First-principles data

At the DFT (PBEsol) level, copper(II) sulfate (space group #82) (remark: doubtful: the cells may be in different spin or electronic states, so their differences needn't come from the stated change) shows a lowest optical phonon frequency at Γ (imaginary shown as negative) of 116.3 1/cm. At the HSE12s level, the (110) surface of Pd2Au6Al (space group C2/m) (8.7 Å film) shows a vacuum work function of 4.72 eV. According to r2SCAN+rVV10, C4H3CuI2N2 (space group #14) has a m_h* normal to the bc plane of 2.7 m_e, a hole effective mass along the b axis of 5.2 m_e and a hole effective mass along [001] of 15 m_e. At the MACE-MPA-0 (machine-learned potential) level, TaLaN2O (space group #154) shows a θ_D^el of 464.5 K. At the HSE06+SOC level, n-type carriers in ZnK2Te2 (space group #72) shows a peak thermoelectric power factor per relaxation time at room temperature for a thermopower magnitude of 100 μV/K or more of 5.4 ×10¹⁰ W/(m K² s) and a peak thermoelectric power factor per relaxation time at 600 K for a thermopower magnitude of 100 μV/K or more of 20 ×10¹⁰ W/(m K² s). According to DFT (r2SCAN), SrMgCu10 (space group Pmmm) has a bulk modulus K of 105 GPa. According to r2SCAN with HSE06 band edges, nitrogen replacing oxygen in Hf4Ca3SrO12 (space group #6) (growth environment most conducive to this defect, lattice site 2c (0.69, 0.31, 0.66)) (remark: further charges may be stable) has an E_f(q = +3, E_F = E_VBM) of -2.68 eV, an E_f(q = 0, E_F = E_VBM) of 2.12 eV and an E_f(q = -1, E_F = E_VBM) of 4.38 eV. At the DFT (r2SCAN) level, IrCaNaH6 (space group #216) (evaluated at temperature T = 300 K) shows a phonon frequency at 50% of cumulative κ_lat (grain size 100 nm) of 74 1/cm and a phonon frequency at 90% of cumulative κ_lat (grain size 100 nm) of 163 1/cm. According to DFT (PBEsol), Be2Sn2P2BiSb (space group #1) has an average volume per atom of 23.7 A^3/atom. At the r2SCAN+rVV10 level, V3AsTe3 (space group #176) shows a mass per unit volume of 6.14 g/cm^3, an energy above the convex hull of competing phases of 51 meV atom⁻¹, a cohesive energy E_c of 4.18 eV per atom and a D(E_F) of 0.35 per eV per atom. According to r2SCAN+rVV10, Zr6FeCl14 (space group #64) (evaluated at temperature T = 300 K) has a κ_L,a of 1.5 W/(m K), a phonon thermal conductivity along b of 1.3 W/(m K) and a lattice thermal conductivity κ_l in the c direction of 1.7 W/(m K). At the r2SCAN+rVV10 level, Sn2In2Se5 (space group #12) (remark: without LO-TO splitting) shows a highest-frequency Γ mode without LO–TO splitting of 234 1/cm.